We ran DFT-r2SCAN on the Ca-La-Au compound CaLa2Au3 [P4/mmm] and found that its unscreened plasma energy of free electrons is 4.75 eV, its least unscreened plasma energy over polarisations is 3.93 eV, its lowest plasmon is 11.63 eV, its plasmonic quality −ε1/ε2 at 633 nm is 0.67, its sunlight absorbed by an opaque piece is 36 % and its daylight through a 10 nm film is 44 %.
We ran DFT-r2SCAN on cobalt cadmium nitride (Co3CdN) [Pm-3m] and found that its unscreened plasma energy of free electrons is 3.39 eV, its lowest plasmon is 11.48 eV, its plasmonic quality −ε1/ε2 at 633 nm is 0.04, its sunlight absorbed by an opaque piece is 51 %, its daylight through a 10 nm film is 34 % and its mean interband ε2 from 800 to 2500 nm is 21.
We ran DFT-r2SCAN on strontium magnesium gallium germanide (SrMg2GaGe) [I4mm] and found that its unscreened plasma energy of free electrons is 4.10 eV, its least unscreened plasma energy over polarisations is 3.00 eV, its lowest plasmon is 12.48 eV, its plasmonic quality −ε1/ε2 at 633 nm is 0.08, its sunlight absorbed by an opaque piece is 48 % and its daylight through a 10 nm film is 27 %.
We ran DFT-r2SCAN on barium copper germanide (BaCu4Ge2) [Cmmm] and found that its unscreened plasma energy of free electrons is 5.38 eV, its least unscreened plasma energy over polarisations is 4.86 eV, its lowest plasmon is 12.19 eV, its plasmonic quality −ε1/ε2 at 633 nm is 0.20, its sunlight absorbed by an opaque piece is 41 % and its daylight through a 10 nm film is 34 %.
We ran DFT-r2SCAN on the Ca-Pd-Pt-In compound CaPdPtIn2 [P4/nmm] and found that its unscreened plasma energy of free electrons is 4.27 eV, its least unscreened plasma energy over polarisations is 3.75 eV, its lowest plasmon is 10.18 eV, its plasmonic quality −ε1/ε2 at 633 nm is 0.97, its sunlight absorbed by an opaque piece is 32 % and its daylight through a 10 nm film is 38 %.
When the Rh-Ga compound RhGa5 [I4/mcm] is calculated with DFT-r2SCAN, the unscreened plasma energy of free electrons is 4.07 eV, the least unscreened plasma energy over polarisations is 3.72 eV, the lowest plasmon is 15.03 eV, the sunlight absorbed by an opaque piece is 41 %, the daylight through a 10 nm film is 13 % and the width of hyperbolic range is 0.00 eV.
We ran DFT-r2SCAN on the Y-Mg-Rh-Ga compound Y2MgRh4Ga3 [P-4m2] and found that its unscreened plasma energy of free electrons is 4.09 eV, its least unscreened plasma energy over polarisations is 3.72 eV, its lowest plasmon is 13.39 eV, its plasmonic quality −ε1/ε2 at 633 nm is 0.17, its sunlight absorbed by an opaque piece is 39 % and its daylight through a 10 nm film is 24 %.
We ran DFT-r2SCAN on scandium tungsten ruthenium boride (Sc2WRu5B2) [P4/mbm] and found that its unscreened plasma energy of free electrons is 3.60 eV, its least unscreened plasma energy over polarisations is 2.75 eV, its lowest plasmon is 17.19 eV, its sunlight absorbed by an opaque piece is 46 %, its daylight through a 10 nm film is 14 % and its width of hyperbolic range is 0.00 eV.
We ran DFT-r2SCAN on the Mg-Pd-In compound Mg5Pd4In [P4/mmm] and found that its unscreened plasma energy of free electrons is 6.40 eV, its lowest plasmon is 7.85 eV, its plasmonic quality −ε1/ε2 at 633 nm is 1.1, its sunlight absorbed by an opaque piece is 23 %, its daylight through a 10 nm film is 31 % and its width of hyperbolic range is 0.00 eV.
We ran DFT-r2SCAN on the Ag-Zn-Ga compound AgZnGa [C2/m] and found that its unscreened plasma energy of free electrons is 7.43 eV, its least unscreened plasma energy over polarisations is 6.95 eV, its lowest plasmon is 11.56 eV, its plasmonic quality −ε1/ε2 at 633 nm is 0.96, its sunlight absorbed by an opaque piece is 21 % and its daylight through a 10 nm film is 20 %.
When Ca2CuIn3 [Cm] is calculated with DFT-r2SCAN, the unscreened plasma energy of free electrons is 4.00 eV, the least unscreened plasma energy over polarisations is 3.48 eV, the lowest plasmon is 11.49 eV, the plasmonic quality −ε1/ε2 at 633 nm is 0.20, the sunlight absorbed by an opaque piece is 40 % and the daylight through a 10 nm film is 22 %.
When the Mg-Zn-Ga compound MgZn3Ga [P2_1/m] is calculated with DFT-r2SCAN, the unscreened plasma energy of free electrons is 6.01 eV, the least unscreened plasma energy over polarisations is 5.04 eV, the lowest plasmon is 12.31 eV, the plasmonic quality −ε1/ε2 at 633 nm is 0.49, the sunlight absorbed by an opaque piece is 24 % and the daylight through a 10 nm film is 9 %.
We ran DFT-r2SCAN on yttrium platinum phosphide (YPtP) [P-6m2] and found that its unscreened plasma energy of free electrons is 4.23 eV, its least unscreened plasma energy over polarisations is 4.15 eV, its sunlight absorbed by an opaque piece is 54 %, its daylight through a 10 nm film is 39 % and its mean interband ε2 from 800 to 2500 nm is 13.
When hafnium vanadium hydride (HfV2H4) [I4_1/a] is calculated with DFT-r2SCAN, the unscreened plasma energy of free electrons is 3.18 eV, the least unscreened plasma energy over polarisations is 2.86 eV, the lowest plasmon is 21.81 eV, the sunlight absorbed by an opaque piece is 40 %, the daylight through a 10 nm film is 18 % and the width of hyperbolic range is 0.00 eV.
We ran DFT-r2SCAN on the Mo-Ni-Rh compound MoNiRh [Imm2] and found that its unscreened plasma energy of free electrons is 5.98 eV, its least unscreened plasma energy over polarisations is 4.31 eV, its lowest plasmon is 12.01 eV, its plasmonic quality −ε1/ε2 at 633 nm is 0.06, its sunlight absorbed by an opaque piece is 33 % and its daylight through a 10 nm film is 10 %.
We ran r2SCAN+rVV10 on CuMg2GeSe4 [I-42m] and found that its unscreened plasma energy of free electrons is 2.06 eV, its least unscreened plasma energy over polarisations is 0.91 eV, its lowest plasmon is 0.76 eV, its interband onset is 0.99 eV, its width of clear window above plasmon is 0.23 eV and its sunlight absorbed by an opaque piece is 76 %.